DFT results

- Cu6Sc2Ge in C2/m, #12, at a pressure of 9 GPa: DFT (r2SCAN) electronic DOS in a window of about ±0.2 eV centered on the Fermi energy 0.468 states/eV per atom
- KBaYSi2O7 in P21/c, Ba on K's site: r²SCAN with HSE06 band edges (remark: further charges may be stable) no. of unpaired e⁻ (charge +1) 0.00, no. of unpaired e⁻ (charge 0) 1
- ZnPt2Ni8 in C2/m, #12: DFT (r2SCAN) V_zz(Zn) -0.52 ×10²¹ V/m², asymmetry parameter η of the Zn EFG tensor 0.91, magnitude of e²qQ/h at the Zn site 1.53 MHz, highest pure quadrupole resonance frequency of zinc 0.412 MHz
- LaYTeO6 in P212121: DFT (r2SCAN) cell volume per atom 14 A^3/atom
- AlGa4Au3Ca2 in P-4m2, #115, neutral missing Ga atom (site 1 of 3), 30 atoms per supercell: hybrid DFT (HSE06) electronic DOS in a window of about ±0.4 eV centered on the Fermi energy 0.356 states/eV per atom
- In4NP2As in Pmm2, #25: DFT (PBEsol) formation energy per atom -0.1 eV/atom
- Sn3Se4 in C2/m, #12: r²SCAN+rVV10 plasma frequency 2.91 eV, v_F,rms 4.98 ×10⁵ m/s, bulk resistivity × electron mean free path 30.7 ×10⁻¹⁶ Ω m², smallest intraband plasma frequency 2.51 eV, maximum plasma frequency 3.30 eV, ρλ product along the best axis 25.8 ×10⁻¹⁶ Ω m²
- MnHg4Te4Se in I-4, #82: r²SCAN+rVV10 elongation of the equilibrium crystal shape 1.232, equilibrium crystal shape (ECS) flatness 1, Wulff area fraction of the main facet family 51 %, surface energy weighted by Wulff facet area fractions 0.30 J m-2, nanoparticle formation energy (size 5 nm) -0.165 eV/atom, equilibrium crystal shape (ECS) sphericity Ψ 0.91
- Co5Ni3Pt2 in Amm2: SevenNet-0 (machine-learned potential) formation energy per atom 0.0 eV/atom
- Sr3MgPtO6 in R-3c, Mg vacancy: r²SCAN with HSE06 band edges no. of unpaired e⁻ (charge 0) 2, no. of unpaired e⁻ (charge -1) 1, no. of unpaired e⁻ (charge -2) 0.00
- O1-NiO2 in P-3m1, #164, +2.25% shear deformation between [11-20] and [1-100]: TM computed minimum direct energy gap 1.387 eV
- ZrAl2SrO6 in R32, #155: DFT (r2SCAN) formation energy per atom -3.3 eV/atom
- MgAgP in P4/nmm: DFT (PBEsol) cell volume per atom 17 A^3/atom
- MoWSe4 in Cmm2, #35, CB electrons: r²SCAN + spin-orbit coupling (remark: The undoped crystal's own electrons and holes change the coefficient by 10 μV/K or more up to 10¹⁸ per cm³ at 900 K, and the second set's often at heavier doping and lower temperature too. Those values hang on the gap, and on giving electrons and holes the same relaxation time. r2SCAN usually makes a gap too narrow. HSE06 gives these bands a gap of 1.43 eV) Seebeck coefficient (1e+18 cm⁻³ doping, 300 K) -550 μV/K, Seebeck coefficient (1e+19 cm⁻³ doping, 300 K) -354 μV/K, Seebeck coefficient (1e+20 cm⁻³ doping, 300 K) -176 μV/K, Seebeck coefficient (1e+21 cm⁻³ doping, 300 K) -76 μV/K
- Sc5CN4 in I4/m, #87: DFT (r2SCAN) bulk modulus B 201 GPa
- TaAgF6 in R-3, #148: DFT (r2SCAN) computed E_g^dir (with SOC) 3.80 eV
- Ca4AuBi2 in R-3m: r²SCAN+rVV10 V_zz(Bi) 2.91 ×10²¹ V/m², asymmetry parameter η of the Bi EFG tensor 0.00, magnitude of e²qQ/h at the Bi site 29.7 MHz, highest pure quadrupole resonance frequency of bismuth 4.95 MHz
- Ru2EuAs2 in I4/mmm, #139: DFT (r2SCAN) interband contribution to ε_2 at 0.5 eV 27, interband contribution to ε_2 at 0.75 eV 28, interband contribution to ε_2 at 1 eV 18, interband contribution to ε_2 at 1.25 eV 18, interband contribution to ε_2 at 1.5 eV 19, interband contribution to ε_2 at 2 eV 15
- Pd7S4 in P2_12_12, #18: DFT (r2SCAN) density of electronic states at ε_F 0.42 per eV per atom
- InAg2Au6 (001) in C2/m, #12, 8.2 Å thin film: DFT (LDA) work function 5.3 eV
- Bi2Ni4ZrHf2Sb2 in I-42m, #121: hybrid DFT (HSE06) computed energy band gap 0.6 eV
- GaFe5 in C2/m, #12: DFT (r2SCAN) elastic stiffness C44 114 GPa, elastic stiffness C55 109 GPa, elastic stiffness C66 46.1 GPa, elastic stiffness C15 24.9 GPa, elastic stiffness C25 25.6 GPa, elastic stiffness C35 -47.2 GPa
- WTi2 in I4/mmm, #139, +3% biaxial strain parallel to (001), zero out-of-plane strain: EAM (force field) (remark: without LO-TO splitting) maximum zone-center phonon frequency (no LO-TO splitting) 246 cm⁻¹
- Ba2AuP in Fm-3m: DFT (LDA) wavenumber of the lowest-lying optical phonon at the Brillouin zone centre (negative if imaginary) 67.94 cm⁻¹
- InSeO4H in P-1, #2: DFT (r2SCAN) lattice vibrational free energy at 50 K 100 meV per atom, lattice vibrational free energy at 100 K 98 meV per atom, lattice vibrational free energy at 200 K 87 meV per atom, lattice vibrational free energy at 298 K 70 meV per atom, lattice vibrational free energy at 600 K -17 meV per atom, lattice vibrational free energy at 1000 K -184 meV per atom
- Ca8PdAu2 in C2/m: DFT (r2SCAN) interband contribution to ε_2 at 3 eV 2.1, interband contribution to ε_2 at 5 eV 3.1
- IrRhLa in Imma, #74: DFT (r2SCAN) cell volume per atom 19 A^3/atom
- PtW in R-3m, #166: DFT (r2SCAN) ρ 20.40 g/cm³, energy relative to competing phases 244 meV per atom, cohesive energy E_c 6.84 eV/atom, D(E_F) 0.82 per eV per atom
- Ga4PAsSb2 in Pmm2, #25, uniaxial strain ε = +1.5% along [010]: DFT (PBEsol) (remark: without LO-TO splitting) maximum zone-center phonon frequency (no LO-TO splitting) 316 cm⁻¹
- Sn3Pd4CaSr2 in P-4m2, #115: DFT (r2SCAN) ε_1 at 633 nm -6.4, imaginary part of the dielectric constant at a wavelength of 633 nm 9.2
- Y3Si4 (010) in Cmcm, #63, terminated by half a layer of Si over Y: DFT (r2SCAN) azimuthally averaged tensile surface stress 0.2 N/m
- ScFe2Si2 in I4/mmm: DFT (r2SCAN) (ρλ)_max (worst transport axis) 18.7 ×10⁻¹⁶ Ω m², degree of spin polarization of the current 65 %